## t-zirconium oxide
WC results
cell volume V: 66.90 Å³
number of formula units Z: 2

## LiSb3O4Br2 [Amm2]
DFT-PBEsol results
cell volume V (20 atoms): 343.0 Å³

## Ti3Mo4 [I4/mmm]
DFT (r2SCAN) results
cell volume V (Z = 2): 223.6 Å³
volume per atom: 15.97 Å³

## Hg6ZnSeTe6 [R3m]
DFT-PBE results
cell volume V (hexagonal axes, Z = 3): 1471 Å³
volume per atom: 35.03 Å³

## Sc2HfZr2Co2 [P1]
PET-OMat-S (machine-learned potential) results
cell volume V (14 atoms): 273.1 Å³
volume per atom: 19.51 Å³

## RbK2VO4 [Cc]
DFT (r2SCAN) results
cell volume V (32 atoms): 593.0 Å³

## HfSiC2 [P63mc]
DFT-PBEsol results
cell volume V: 103.8 Å³
number of atoms in the cell: 8

## TlGaTe2 [I4/mcm]
DFT-PBEsol results
cell volume V (16 atoms): 471.6 Å³

## PbFCl-type NdSF
DFT (r2SCAN) results
cell volume V (Z = 2): 106.6 Å³

## Ti3S3SeTe2 [Cm]
r²SCAN+D3(BJ) results
cell volume V (Z = 2): 412.2 Å³

## L12 Pd3Cu
PET-OMAD-S (machine-learned potential) results
cell volume V: 55.24 Å³
number of atoms in the cell: 4

## Cd3HgZn3S7 [R3m]
PET-MAD-S 1.6 (machine-learned potential) results
cell volume V (hexagonal axes): 961.5 Å³
number of atoms in the cell: 42
volume per atom: 22.89 Å³